Calculated properties

monoclinic Pd₂VSe₃ (P2₁/m) was studied in r²SCAN+rVV10, where its E_exf per unit area equals 26.5 meV/Å², its exfoliation energy per atom equals 86 meV/atom, its monolayer density of states at the Fermi level equals 0.50 per eV per atom, its monolayer WF equals 5.27 eV and its net magnetic moment of the monolayer equals 0.45 μB per formula unit.
monoclinic MnSnI₄ (C2/m) was studied in r²SCAN+U+rVV10, where its E_exf per unit area equals 12.0 meV/Å², its exfoliation energy per atom equals 65 meV/atom and its exfoliation energy for a more favorable stacking order equals 12.2 meV/Å².
hexagonal Tl₂S (thallous sulfide) (P6₃/mmc) was studied in r²SCAN+rVV10, where its E_exf per unit area equals 19.0 meV/Å² and its exfoliation energy excluding the vdW contribution equals 6.6 meV/Å².
Within r²SCAN+rVV10, rhombohedral Al₇Cr₃Te₁₄ (R3̄) is found to have an E_exf per unit area of 15.0 meV/Å².
monoclinic NpSe₃ (P2₁/m) was studied in r²SCAN+rVV10, where its E_exf per unit area equals 18.6 meV/Å².
orthorhombic GaRhO₃ (Cmc2₁) was studied in r²SCAN+rVV10, where its E_exf per unit area equals 48.2 meV/Å², its exfoliation energy per atom equals 75 meV/atom, its exfoliation energy without layer relaxation equals 59.9 meV/Å² and its single-layer ionization energy (IE) equals 5.80 eV.
Mn2IrS6 (P-1) was studied in r²SCAN+rVV10, where its E_exf per unit area equals 19.9 meV/Å², its exfoliation energy per atom equals 64 meV/atom, its exfoliation energy for a more favorable stacking order equals 20.2 meV/Å² and its single-layer ionization energy (IE) equals 5.82 eV.
Within r²SCAN+rVV10, monoclinic YSbI₆ (C2) is found to have an E_exf per unit area of 11.4 meV/Å², an exfoliation energy per atom of 69 meV/atom and an exfoliation energy for a more favorable stacking order of 11.8 meV/Å².